Simulation summary

Compound, Symmetry, Theory, Remark, Result
lanthanum palladium hydride LaPdH3, #187, r²SCAN, -, total spin moment 0.00 μB/formula unit
Ti-Au compound TiAu2, #139, AM05, -, total spin moment 0.00 μB per formula unit
palladium vanadium oxide Pd3V2O8, #166, r2SCAN+U, -, net moment 0.00 μB/formula unit
sodium vanadium selenide NaVSe2, #13, GGA-PBE, -, magnetic moment 2.0 μB/formula unit
potassium thallium aluminum fluoride KTl2AlF6, #225, r²SCAN, -, total magnetic moment per formula unit 0.00 μB
niobium molybdenum oxide Nb3MoO8, #8, r2SCAN+U, -, magnetic moment 0.00 μB per formula unit
Co-Pd compound CoPd4, #12, r²SCAN, "doubtful: the cells may be in different spin or electronic states, so their differences needn't come from the stated change; another spin order may be lower", total magnetic moment per formula unit 3.34 μB
francium thallium cerium fluoride Fr2TlCeF6, #225, r2SCAN+U, -, total spin moment 1.0 μB per formula unit
lithium cadmium silicide Li2CdSi, #51, r²SCAN, -, net magnetic moment 0.00 μB/formula unit
SnZnSbP, #9, r2SCAN+rVV10, -, net moment per formula unit 0.00 μB
tantalum oxide tribromide (TaOBr3), #136, r2SCAN+rVV10, -, total magnetic moment per formula unit 0.00 μB
Lu-Eu-Au-In compound LuEuAu2In, #136, PBE+U, another spin order may be lower, magnetic moment per formula unit 7.20 μB
Sc3AsTe3, #221, r2SCAN+rVV10, -, total magnetic moment 0.00 μB/formula unit
Mn2Ni3Ge, P4/nmm, r²SCAN, -, total spin moment per formula unit 9.34 μB
Co8Si3Ge, #6, r²SCAN, another spin order may be lower, magnetic moment per formula unit 6.37 μB
VMnIrPt, Pmmm, WC, doubtful; another spin order may be lower, net moment per formula unit 1.34 μB
MoThTe2O9, #15, r²SCAN, -, total magnetic moment per formula unit 0.00 μB
barium ruthenium zinc antimonide Ba2Ru2ZnSb4, #99, r²SCAN, -, net moment 0.00 μB/formula unit
1T-chromium ditelluride, #164, r2SCAN+rVV10, -, total spin moment 2.54 μB per formula unit
TlMoOCl4, #5, rev-vdW-DF2, another spin order may be lower, total spin moment 1.00 μB per formula unit
caustic soda (NaOH), #36, GGA-PBEsol, -, net magnetisation 0.00 μB per formula unit
vanadium carbide V5C2, #15, r²SCAN, -, total spin moment 0.00 μB/formula unit
Zr-Au-In compound ZrAuIn, #190, r²SCAN, -, total magnetic moment 0.00 μB per formula unit
magnesium tungsten nitride Mg3WN4, #62, r2SCAN+rVV10, -, total spin moment 0.00 μB/formula unit